Compound; Symmetry; Theory; Result
Mo6PCl17; Imm2, #44; r2SCAN+U+rVV10; "occupation n_4d per Mo atom 4.6; normalized first moment of the occupied Mo 4d projected density of states about the VBM -3.17 eV; occupation n_3p per P atom 3.8; normalized first moment of the occupied P 3p projected density of states about the VBM -2.57 eV; occupation n_3p per Cl atom 5.3; normalized first moment of the occupied Cl 3p projected density of states about the VBM -2.74 eV"
CsNaHg2Br6; R-3, #148; r2SCAN+rVV10; "occupation n_5p per Cs atom 6.0; normalized first moment of the occupied Cs 5p projected density of states about the VBM -6.91 eV; occupation n_5d per Hg atom 10; normalized first moment of the occupied Hg 5d projected density of states about the VBM -5.36 eV; occupation n_4p per Br atom 5.6; normalized first moment of the occupied Br 4p projected density of states about the VBM -1.29 eV"
K2TlGa3F12; R-3m; DFT-r2SCAN; "occupation n_3p per K atom 6.0; normalized first moment of the occupied K 3p projected density of states about the VBM -11.38 eV; occupation n_6s per Tl atom 1.8; normalized first moment of the occupied Tl 6s projected density of states about the VBM -1.43 eV; occupation n_6p per Tl atom 0.4; normalized first moment of the occupied Tl 6p projected density of states about the VBM -3.30 eV"
Sr2CoCuSn4; Amm2, #38; DFT-r2SCAN; "occupation n_3d per Co atom 7.9; band center ε_3d − E_F of occupied Co states -1.90 eV; occupation n_3d per Cu atom 9.8; band center ε_3d − E_F of occupied Cu states -3.27 eV; occupation n_5s per Sn atom 1.5; band center ε_5s − E_F of occupied Sn states -7.43 eV"
Pd6SnBi; P4/mmm, #123; DFT-r2SCAN; "occupation n_4d per Pd atom 9.3; band center ε_4d − E_F of occupied Pd states -3.07 eV; occupation n_5s per Sn atom 1.4; band center ε_5s − E_F of occupied Sn states -8.01 eV; occupation n_5p per Sn atom 2.4; band center ε_5p − E_F of occupied Sn states -4.65 eV"
C24H34N4O6; P-1, #2; r2SCAN+rVV10; "occupation n_2p per N atom 3.7; normalized first moment of the occupied N 2p projected density of states about the VBM -4.96 eV"
Mg4Ag2Zn2Ga; P-1, #2; DFT-r2SCAN; "occupation n_4p per Ga atom 3.5; band center ε_4p − E_F of occupied Ga states -3.07 eV"
K2SrCeO4; P2/m, #10; DFT-r2SCAN; "occupation n_3p per K atom 6.0; normalized first moment of the occupied K 3p projected density of states about the VBM -12.42 eV; occupation n_5d per Ce atom 1.5; normalized first moment of the occupied Ce 5d projected density of states about the VBM -1.74 eV; occupation n_4f per Ce atom 0.9; normalized first moment of the occupied Ce 4f projected density of states about the VBM -0.64 eV"
La2ScRh4Si3; P-4m2, #115; DFT-r2SCAN; "occupation n_5d per La atom 2.1; band center ε_5d − E_F of occupied La states -2.64 eV; occupation n_4f per La atom 0.2; band center ε_4f − E_F of occupied La states -2.07 eV; occupation n_3d per Sc atom 1.8; band center ε_3d − E_F of occupied Sc states -2.39 eV"
Y5Ru4Sn; P4/mmm, #123; DFT-r2SCAN; "occupation n_5p per Sn atom 2.8; band center ε_5p − E_F of occupied Sn states -2.52 eV"
Ca4AgZn3; Pmm2, #25; DFT-r2SCAN; "occupation n_4d per Ag atom 9.9; band center ε_4d − E_F of occupied Ag states -5.23 eV; occupation n_3d per Zn atom 10; band center ε_3d − E_F of occupied Zn states -7.38 eV"
C16H13ClINO; P-1, #2; r2SCAN+rVV10; "occupation n_2p per C atom 2.8; normalized first moment of the occupied C 2p projected density of states about the VBM -4.67 eV; occupation n_1s per H atom 0.7; normalized first moment of the occupied H 1s projected density of states about the VBM -5.49 eV; occupation n_2p per O atom 4.7; normalized first moment of the occupied O 2p projected density of states about the VBM -2.55 eV"
MnWF6; R-3, #148; r2SCAN+U; "occupation n_3d per Mn atom 5.1; normalized first moment of the occupied Mn 3d projected density of states about the VBM -2.19 eV; occupation n_5d per W atom 3.3; normalized first moment of the occupied W 5d projected density of states about the VBM -3.89 eV; occupation n_2p per F atom 5.6; normalized first moment of the occupied F 2p projected density of states about the VBM -5.14 eV"
C26H20B2Cl2N4O4; P-1, #2; r2SCAN+rVV10; "occupation n_2p per C atom 2.8; normalized first moment of the occupied C 2p projected density of states about the VBM -4.68 eV; occupation n_1s per H atom 0.6; normalized first moment of the occupied H 1s projected density of states about the VBM -5.70 eV; occupation n_2p per B atom 1.3; normalized first moment of the occupied B 2p projected density of states about the VBM -4.32 eV"
Ba2TiO3F; P4/nmm, #129; r2SCAN+U; "occupation n_2p per F atom 5.7; normalized first moment of the occupied F 2p projected density of states about the VBM -7.21 eV"
Ba3Au4Al4; I-43m, #217; DFT-r2SCAN; "occupation n_5p per Ba atom 6.0; band center ε_5p − E_F of occupied Ba states -13.90 eV; occupation n_5d per Au atom 9.7; band center ε_5d − E_F of occupied Au states -5.07 eV; occupation n_3p per Al atom 2.6; band center ε_3p − E_F of occupied Al states -2.91 eV"
Pb2TmSbO6; R-3, #148; DFT-r2SCAN; "occupation n_6s per Pb atom 1.9; normalized first moment of the occupied Pb 6s projected density of states about the VBM -5.61 eV; occupation n_6p per Pb atom 0.9; normalized first moment of the occupied Pb 6p projected density of states about the VBM -2.89 eV; occupation n_5d per Tm atom 1.3; normalized first moment of the occupied Tm 5d projected density of states about the VBM -3.56 eV"
RbMgScTe3; P2_1/m, #11; r2SCAN+rVV10; "occupation n_5p per Te atom 5.0; normalized first moment of the occupied Te 5p projected density of states about the VBM -1.93 eV"
Mg5Pt6Sb; Immm, #71; DFT-r2SCAN; "occupation n_5d per Pt atom 9.3; band center ε_5d − E_F of occupied Pt states -3.63 eV; occupation n_5s per Sb atom 1.7; band center ε_5s − E_F of occupied Sb states -10.60 eV; occupation n_5p per Sb atom 3.7; band center ε_5p − E_F of occupied Sb states -5.12 eV"
Fe3Cr2Sn(PO4)6; P1, #1; r2SCAN+U; "occupation n_5p per Sn atom 0.9; band center ε_5p − E_F of occupied Sn states -8.34 eV; occupation n_3p per P atom 1.0; band center ε_3p − E_F of occupied P states -7.55 eV; occupation n_2p per O atom 5.0; band center ε_2p − E_F of occupied O states -5.30 eV"
Ca2PdGe3; Fmmm; DFT-r2SCAN; "occupation n_4d per Pd atom 9.5; band center ε_4d − E_F of occupied Pd states -3.17 eV; occupation n_4s per Ge atom 1.5; band center ε_4s − E_F of occupied Ge states -8.70 eV; occupation n_4p per Ge atom 3.3; band center ε_4p − E_F of occupied Ge states -2.78 eV"
HfRh4Zn2Sn; P4/mmm; DFT-r2SCAN; "occupation n_5d per Hf atom 2.9; band center ε_5d − E_F of occupied Hf states -3.48 eV; occupation n_4d per Rh atom 8.6; band center ε_4d − E_F of occupied Rh states -2.94 eV; occupation n_3d per Zn atom 10; band center ε_3d − E_F of occupied Zn states -7.55 eV"
Ni3Al2; Fdd2, #43; DFT-r2SCAN; "occupation n_3d per Ni atom 8.9; band center ε_3d − E_F of occupied Ni states -1.94 eV; occupation n_3p per Al atom 2.4; band center ε_3p − E_F of occupied Al states -4.22 eV"
Zr4Te5Se; C2/m, #12; r2SCAN+rVV10; "occupation n_4p per Se atom 4.3; band center ε_4p − E_F of occupied Se states -6.07 eV"
PbTh2N2; I4/mmm, #139; DFT-r2SCAN; "occupation n_6s per Pb atom 1.7; band center ε_6s − E_F of occupied Pb states -7.98 eV; occupation n_6p per Pb atom 2.8; band center ε_6p − E_F of occupied Pb states -0.92 eV; occupation n_6d per Th atom 1.9; band center ε_6d − E_F of occupied Th states -3.12 eV"
CuHPO3·2H2O; P2_1/c, #14; r2SCAN+rVV10; "occupation n_3d per Cu atom 9.2; normalized first moment of the occupied Cu 3d projected density of states about the VBM -1.88 eV; occupation n_1s per H atom 0.5; normalized first moment of the occupied H 1s projected density of states about the VBM -6.52 eV; occupation n_3p per P atom 1.5; normalized first moment of the occupied P 3p projected density of states about the VBM -6.11 eV"
Sr2PdPtIn4; Amm2, #38; DFT-r2SCAN; "occupation n_5p per In atom 2.3; band center ε_5p − E_F of occupied In states -2.62 eV"
Y3NiZn3; Imm2, #44; DFT-r2SCAN; "occupation n_4d per Y atom 2.4; band center ε_4d − E_F of occupied Y states -1.73 eV; occupation n_3d per Ni atom 8.9; band center ε_3d − E_F of occupied Ni states -1.88 eV; occupation n_3d per Zn atom 9.9; band center ε_3d − E_F of occupied Zn states -7.29 eV"
ScPdAu4; C2/m; DFT-r2SCAN; "occupation n_3d per Sc atom 1.8; band center ε_3d − E_F of occupied Sc states -3.04 eV; occupation n_4d per Pd atom 9.4; band center ε_4d − E_F of occupied Pd states -2.66 eV; occupation n_5d per Au atom 9.7; band center ε_5d − E_F of occupied Au states -4.73 eV"
NbPd6In; P4/mmm; DFT-r2SCAN; "occupation n_5p per In atom 1.9; band center ε_5p − E_F of occupied In states -4.05 eV"
Sr2CaPdPt6B2; R-3m, #166; DFT-r2SCAN; "occupation n_4d per Pd atom 9.5; band center ε_4d − E_F of occupied Pd states -2.59 eV; occupation n_5d per Pt atom 9.0; band center ε_5d − E_F of occupied Pt states -3.70 eV; occupation n_2p per B atom 2.6; band center ε_2p − E_F of occupied B states -5.38 eV"
LiTl2ZnCl5; Cmc21; r2SCAN+rVV10; "occupation n_6s per Tl atom 1.9; normalized first moment of the occupied Tl 6s projected density of states about the VBM -3.28 eV; occupation n_6p per Tl atom 0.8; occupation n_3d per Zn atom 10; normalized first moment of the occupied Zn 3d projected density of states about the VBM -6.41 eV; occupation n_3p per Cl atom 5.6"